Fe₃Mo [No. 223] by LAK (remark: doubtful) => unit cell volume 109.3 Å³, number of formula units Z 2
Al₃Ir₂ [No. 164] by r2SCAN => cell volume V 77.45 Å³, number of formula units Z 1
BeCoNb₄ [No. 124] by r2SCAN => unit-cell volume (Z = 2) 182.5 Å³
Cd₃SeTe₄Zn₂ [No. 119] by SG4 => unit-cell volume 606.3 Å³, number of atoms in the cell 20, volume per atom 30.32 Å³
Zn3BeSi2O8 [R3] by r2SCAN => unit cell volume (hexagonal axes, 126 atoms) 1435 Å³, volume per atom 11.39 Å³
C10F8 [P21/c] by r²SCAN+D3(BJ) => unit-cell volume 432.2 Å³, number of atoms in the cell 36
AlPt₆Zr [No. 123] by rMS-RPBEl => unit cell volume (Z = 1) 122.3 Å³
Ge₄MnRu₃ [No. 146] by PBEsol => cell volume (hexagonal axes, 24 atoms) 332.3 Å³, volume per atom 13.85 Å³
Co₆LiP₄ [No. 187] by PET-OMat-S (machine-learned potential) => volume of the unit cell (Z = 1) 123.1 Å³
Ag₃Nb [No. 225] by PBEsol => unit cell volume (16 atoms) 268.4 Å³, volume per atom 16.78 Å³
Sb₂Sn₂Sr [No. 166] by LAK => unit cell volume (hexagonal axes) 540.3 Å³, number of formula units Z 3
LiOTlY₂ [No. 123] by r2SCAN => conventional cell volume (5 atoms) 97.10 Å³
antiperovskite BInSc₃ by LDA => cell volume 95.97 Å³, number of formula units Z 1
Bi2O3 [R-3c] by r2SCAN => unit cell volume (hexagonal axes, Z = 6) 484.8 Å³
rock-salt YBi [Fm-3m] by r²SCAN+rVV10 => unit-cell volume 249.2 Å³, number of formula units Z 4
N₄Si₂Ti [No. 122] by PBE => volume of the unit cell (28 atoms) 299.8 Å³
GeP₄Si₂ [No. 5] by r²SCAN+rVV10 => volume of the conventional unit cell 541.8 Å³, number of atoms in the cell 28, volume per atom 19.35 Å³
Al₂Fe₂Hf₂PdRh [No. 115] by PBEsol => volume of the conventional unit cell 115.9 Å³, number of formula units Z 1
CdSeTe₅Zn₅ [No. 156] by PBEsol => conventional cell volume (12 atoms) 335.3 Å³
HgMg₃STe₃ [No. 38] by PBEsol => unit cell volume 493.2 Å³, number of formula units Z 2
H₂La₂Mg [No. 139] by r²SCAN+D3 => unit cell volume 218.1 Å³, number of formula units Z 2
BaKNaSn [No. 216] by optB88-vdW => cell volume (Z = 4) 564.8 Å³
AuGaSe₂ [No. 156] by PBE+D3(BJ) => unit cell volume 92.79 Å³, number of atoms in the cell 4
Ge₂LaNiRu [No. 22] by r²SCAN+rVV10 => volume of the unit cell 357.6 Å³, number of atoms in the cell 20, volume per atom 17.88 Å³
defect chalcopyrite Al₂Se₄Zn by PBE => cell volume 348.0 Å³, number of atoms in the cell 14, volume per atom 24.86 Å³
AsGa₂In₂P₃ [No. 156] by PET-OMAD-S (machine-learned potential) => volume of the conventional unit cell 187.2 Å³, number of atoms in the cell 8
rutile-type O₂W by PBE => unit cell volume 67.75 Å³, number of atoms in the cell 6, volume per atom 11.29 Å³
MgO₆ZnZr₂ [No. 146] by MACE-MPA-0 (machine-learned potential) => unit cell volume (hexagonal axes, 30 atoms) 362.5 Å³
BGa₂La₂Ru₂ [No. 12] by r2SCAN => unit-cell volume (14 atoms) 279.2 Å³
B₂Ni₅Zr [No. 71] by r2SCAN => unit-cell volume (Z = 2) 166.9 Å³
Fe₄PdRu [No. 67] by PBE => unit cell volume (24 atoms) 311.6 Å³
Ga₃InN [No. 221] by PBEsol => unit-cell volume 83.65 Å³, number of formula units Z 1